{"formula": "In2SeS2", "sg": "I41md, no. 109", "xc": "r²SCAN+rVV10", "average volume per atom [A^3/atom]": 30.2}
{"formula": "cubic GaSb", "case": "V_{Sb}-H_{i} associate", "xc": "hybrid DFT (HSE06)", "remark": "v_Sb–H_i(-1) can rearrange into a lower defect; v_Sb–H_i can rearrange into a lower defect; v_Sb(-1) can rearrange into a lower defect; v_Sb can rearrange into a lower defect; the host may rearrange around H_i(-1)", "E_bind (positive means attraction) for EF at the CBM [eV]": 1.31}
{"formula": "MgZn2As2", "sg": "P-3m1", "xc": "MS2", "calculated minimum direct band gap [eV]": 0.915}
{"formula": "C12H12CdI2N6", "sg": "P-1", "xc": "r²SCAN+rVV10", "Pugh ratio (K/G)": 2.57, "speed of sound (longitudinal) [km/s]": 3.06, "S-wave velocity VS [km/s]": 1.55, "Debye-averaged speed of sound [km/s]": 1.74, "Debye temperature θD [K]": 227, "lower limit of lattice thermal conductivity [W m⁻¹ K⁻¹]": 0.66}
{"formula": "Ca4BiTe2Br", "sg": "I4/mmm", "xc": "hybrid DFT (HSE06)", "calculated minimum direct band gap [eV]": 1.821}
{"formula": "CsKPbO3", "sg": "C2/c, no. 15", "xc": "hybrid DFT (HSE06)", "calculated Eg [eV]": 2.86}
{"formula": "AgAlS2", "sg": "P3m1, no. 156", "case": "(11-20)-plane biaxial strain: +0.75%", "lab value": "unstrained AgAlS2 (chalcopyrite, I-42d): band gap = 3.13 eV", "xc": "DD-RSH-CAM", "calculated minimum direct band gap [eV]": 3.099}
{"formula": "KV2S2O", "sg": "P4/mmm, no. 123", "case": "(001)-plane biaxial strain: -0.8%", "xc": "PET-OMat-S (machine-learned potential)", "average volume per atom [A^3/atom]": 18.9}
{"formula": "Zr7TiMo4O16(PO4)8", "sg": "P1", "xc": "hybrid DFT (HSE06)", "formation enthalpy [eV per atom]": -2.74}
{"formula": "Ca4Ta2O9", "sg": "P21/c, no. 14", "case": "(10-2) surface, terminated by 2 O, with O beneath, from the bulk band edges", "xc": "DFT (r2SCAN)", "E_vac − E_CBM [eV]": 2.12}
{"formula": "Ni2Pt3Zn", "sg": "P4/mmm, no. 123", "xc": "DFT (r2SCAN)", "average interband ε₂ between 800 and 2500 nm": 42}
{"formula": "Ag2RhO2F", "sg": "P-3m1", "xc": "DFT (PBEsol)", "minimum optical phonon frequency ω_min at the Γ point (imaginary modes negative) [1/cm]": -52.09}
{"formula": "K2ZrSi3O9", "sg": "P63/m", "xc": "DFT (r2SCAN)", "Pugh ratio (K/G)": 1.67, "speed of sound (longitudinal) [km/s]": 6.31, "S-wave velocity VS [km/s]": 3.64, "Debye-averaged speed of sound [km/s]": 4.04, "Debye temperature θD [K]": 497, "lower limit of lattice thermal conductivity [W m⁻¹ K⁻¹]": 1.3}
{"formula": "Ba3ErRu2O9", "sg": "P63/mmc", "xc": "DFT (r2SCAN)", "remark": "4f levels left out", "E_hull [meV atom⁻¹]": 0.0, "density [g/cc]": 7.10, "total moment (4f moments not included) [μB per formula unit]": 0.00}
{"formula": "ZnMn3Ti2O8", "sg": "Imm2", "xc": "r²SCAN+U", "formation enthalpy [eV per atom]": -2.51}
{"formula": "Mn3Sb5O9I3", "sg": "P-1", "xc": "the RPA on the spins' coupling (on r²SCAN+U's orbitals)", "RPA energy difference ΔE = E(AFM) − E(FM) [meV per magnetic atom]": -7}
{"formula": "film of NbRe on amorphous Al2O3", "xc": "r²SCAN with HSE06 band edges", "remark": "a learned potential made the glass; doubtful", "p-type Schottky barrier [eV]": 4.51}
{"formula": "Cs3Hg2NiF9", "sg": "P-3m1, no. 164", "xc": "r²SCAN+U", "E_hull [meV atom⁻¹]": 5, "density [g/cc]": 6.53, "formation energy with SOC [eV per atom]": -2.343}
{"formula": "NaAgF3", "sg": "P21/c, no. 14", "xc": "DFT (r2SCAN)", "mean atoms-in-molecules (AIM) basin volume for Na [Å3]": 8.4, "mean atoms-in-molecules (AIM) basin volume for Ag [Å3]": 16.1, "mean atoms-in-molecules (AIM) basin volume for F [Å3]": 15.2}
{"formula": "film of AlGaN2(010) (Pmc21) [wurtzite (10-10)] on CaTe(100) (Fm-3m)", "xc": "r²SCAN+rVV10 with HSE06 band edges", "valence band offset ΔEv (positive if lower in the substrate) [eV]": -1.82, "conduction band offset ΔEc (positive if lower in the substrate) [eV]": 0.54}
{"formula": "In(101) in contact with AlF3(01−12) (rhombohedral trifluoride structure)", "xc": "r²SCAN+rVV10", "interface spacing [Å]": 2.57}
{"formula": "MnCrSnO6", "sg": "P42nm, no. 102", "xc": "r²SCAN+U", "u_rms,∥c(Mn, 298 K) [Å]": 0.049, "rms vibrational amplitude of manganese in a direction perpendicular to c at 298 K [Å]": 0.053, "u_rms,∥c(Cr, 298 K) [Å]": 0.049, "rms vibrational amplitude of chromium in a direction perpendicular to c at 298 K [Å]": 0.056, "u_rms,∥c(Sn, 298 K) [Å]": 0.049, "rms vibrational amplitude of tin in a direction perpendicular to c at 298 K [Å]": 0.056}
{"formula": "PbCl6F2", "sg": "P-1, no. 2", "xc": "r²SCAN+rVV10", "E_hull [meV atom⁻¹]": 95, "cohesive energy per atom [eV per atom]": 2.33, "density [g/cc]": 3.51, "formation energy with SOC [eV per atom]": -0.882}
{"formula": "Ta3WMo", "sg": "C2/m, no. 12", "xc": "DFT (r2SCAN)", "elastic stiffness constant C11 [GPa]": 380, "elastic stiffness constant C12 [GPa]": 169, "elastic stiffness constant C13 [GPa]": 174, "elastic stiffness constant C22 [GPa]": 326, "elastic stiffness constant C23 [GPa]": 213, "elastic stiffness constant C33 [GPa]": 306}